Calculated properties

[DFT (r2SCAN)] La2Ru4IrB4 in Fmmm: n(La 5d) per atom summed over filled states = 2.0, band center ε_5d − EF of occupied La states = -2.78 eV, n(La 4f) per atom summed over filled states = 0.2, band center ε_4f − EF of occupied La states = -1.83 eV, n(Ru 4d) per atom summed over filled states = 7.2, band center ε_4d − EF of occupied Ru states = -2.54 eV